DFT results

Within DFT (r2SCAN), AgCa6Ga5 in Cmmm is found to have a Ca 3d PDOS at E_F (states/eV/Ca atom) of 0.38, an Ag 4d PDOS at E_F (states/eV/Ag atom) of 0.041, a Ga 4s PDOS at E_F (states/eV/Ga atom) of 0.043 and a Ga 4p PDOS at E_F (states/eV/Ga atom) of 0.64. Within r2SCAN, Reuss's bound at 300 K, Ho5Al4 in P63/mcm is found to have a r2SCAN Reuss-averaged bulk modulus at room temperature of 57.6 GPa. Within r2SCAN shifted to the HSE06 gap, CuHgO4Pt in Imma is found to have a refractive index in the long-wavelength limit of 2.61, a high-frequency dielectric constant of 6.79, a n(589 nm) of 2.93, a long-wavelength birefringence of 0.161, an optical birefringence at 589 nm of 0.189 and an absorption threshold for vertical transitions at α = 1 μm⁻¹ of 2.40 eV. Within vdW-DF3-opt2, rock-salt europium sulphide is found to have a magnetic moment of 3.47 Bohr magnetons per atom. Experiment gives it a saturation moment per atom of 3.48 μB (NaCl type). BaCuFTe in P4/nmm was studied in DFT (r2SCAN), where its formation energy equals -2.14 eV atom⁻¹. Within DFT (r2SCAN), Mg2ScNbN4 in P2/m is found to have a valence-band separation E_v1 − E_v2 of 0.00 eV. Within DFT (r2SCAN), Nb2O8ZnZr in P2 is found to have a calculated dE_g^dir/d ln V of -0.56 eV and a K of 161 GPa. Within r2SCAN + spin-orbit coupling, hole transport in Ge5La2Ru3 in Ibam (remark: The undoped crystal's own electrons and holes change the coefficient by 10 μV/K or more up to 10²¹ per cm³ at 300 K, up to 10²¹ at 600 K and up to 10²¹ at 900 K, and the second set's often at heavier doping and lower temperature too. Those values hang on the overlap, and on giving electrons and holes the same relaxation time. HSE06 gives these bands no gap) is found to have a S (600 K, doping 1e+18 cm⁻³) of 5 μV K⁻¹, a S (600 K, doping 1e+19 cm⁻³) of 5 μV K⁻¹, a S (600 K, doping 1e+20 cm⁻³) of 9 μV K⁻¹ and a S (600 K, doping 1e+21 cm⁻³) of 23 μV K⁻¹.